Calculated properties

Ag2MgSiTe4 (I-42m) by HSE06 => computed band-gap energy 1.43 eV
Ba1 Ge2 Li1 Pd2 (P-3m1) by r²SCAN => avg. Bader vol. (Li) 3.3 Å3, avg. Bader vol. (Ba) 28.4 Å3, avg. Bader vol. (Pd) 23.4 Å3, avg. Bader vol. (Ge) 22.9 Å3